Simulation summary

PET-OMat-S (machine-learned potential) predicts that LaMn2Ge [R-3m] has a volume of the conventional unit cell (hexagonal axes) of 233.0 Å³ and a number of formula units Z of 3.
PET-OMAD-S (machine-learned potential) gives trigonal CaIn2Sn2 intermetallic [P-3m1] a unit cell volume of 144.0 Å³, a number of atoms in the cell of 5 and a volume per atom of 28.80 Å³.
r²SCAN gives triclinic Cd2MgZn3O6 (cadmium magnesium zinc oxide) [P1] a unit cell volume (12 atoms) of 157.3 Å³ and a volume per atom of 13.11 Å³.
r²SCAN gives triclinic Al7VW12O48 (aluminum vanadium tungsten oxide) [P1] a cell volume V of 1057 Å³ and a number of formula units Z of 1.
r²SCAN predicts that rhombohedral Sc4Ni2PdZn intermetallic [R-3m] has a unit cell volume (hexagonal axes, Z = 3) of 404.9 Å³ and a volume per atom of 16.87 Å³.
GGA-PBE predicts that monoclinic WGeSi [Cm] has a unit-cell volume of 263.3 Å³, a number of atoms in the cell of 18 and a volume per atom of 14.63 Å³.
optB86b-vdW predicts that SbSeBr [Pnma] has a volume of the unit cell of 345.1 Å³ and a number of atoms in the cell of 12.
PET-MAD-S 1.6 (machine-learned potential) gives ScVH2 [Pmmm] a unit cell volume (4 atoms) of 41.19 Å³ and a volume per atom of 10.30 Å³.
r²SCAN+rVV10 gives α-molybdenum trioxide [Pnma] a unit cell volume of 190.9 Å³, a number of formula units Z of 4 and a volume per atom of 11.93 Å³.
TPSS predicts that monoclinic ordered AlP0.2As0.8 [Cm] has a unit cell volume of 454.0 Å³ and a number of atoms in the cell of 20.
r²SCAN gives tetragonal Ba2Y2Co4O11 (barium yttrium cobalt oxide) [P4/mmm] a volume of the conventional unit cell of 226.9 Å³ and a number of atoms in the cell of 19.
HISS predicts that Sr2Cu [Pnnm] has a unit cell volume (6 atoms) of 253.5 Å³.
GGA-PBE predicts that monoclinic TaRu intermetallic [P2/m] has a unit-cell volume (6 atoms) of 96.00 Å³ and a volume per atom of 16.00 Å³.
revPBE predicts that fluorite-type lutetium dihydride [Fm-3m] has a unit cell volume of 129.0 Å³, a number of atoms in the cell of 12 and a volume per atom of 10.75 Å³.
GGA-PBEsol predicts that Ga2Al4O9 [C2/m] has a unit cell volume of 583.8 Å³, a number of formula units Z of 4 and a volume per atom of 9.730 Å³.
LDA predicts that SbSe [C2/m] has a unit cell volume of 214.3 Å³ and a number of atoms in the cell of 8.
r²SCAN+SOC gives NbRu3Al2 [Cmmm] a volume of the unit cell of 169.7 Å³ and a number of atoms in the cell of 12.
PET-OMat-S (machine-learned potential) gives tetragonal ordered Si0.5Ge0.5 [I-4m2] a unit cell volume (4 atoms) of 69.58 Å³.
PET-OMat-S (machine-learned potential) gives monoclinic TiNb4 intermetallic [C2/m] a unit cell volume of 180.7 Å³ and a number of atoms in the cell of 10.
OFR2 gives tetragonal ZrAgGe (zirconium silver germanide) [I4/mmm] a volume of the conventional unit cell (12 atoms) of 216.9 Å³.
GGA-PBEsol predicts that tetragonal Gd3Co2Zn intermetallic [P4/mmm] (remark: doubtful) has a volume of the conventional unit cell (6 atoms) of 116.9 Å³ and a volume per atom of 19.49 Å³.
MACE-MPA-0 (machine-learned potential) predicts that orthorhombic ordered Ga0.5Al0.5N [Pna2_1] has a volume of the unit cell (16 atoms) of 178.9 Å³.
r²SCAN+rVV10 gives monoclinic MgCu5 intermetallic [C2/m] a cell volume V of 147.0 Å³ and a number of atoms in the cell of 12.
r²SCAN+U gives RhTiTaO6 [P42nm] a volume of the unit cell of 197.3 Å³ and a number of atoms in the cell of 18.